Calculated properties

- HfNiGa2 in No. 63: DFT (r2SCAN) formation energy from the elements -0.58 eV/atom
- Fe7Ir in No. 123: DFT (r2SCAN) Ir magnetic moment 0.73 μ_B
- CdV2Te4 in C2/m, on the lattice of MgV2Te4: DFT (PBEsol) lowest zone-center optical phonon frequency (negative if imaginary) 56.93 cm^-1
- La2PtGa (100) in No. 11, d_slab = 11.4 Å: MACE-MPA-0 (machine-learned potential) E_surf 0.72 J m-2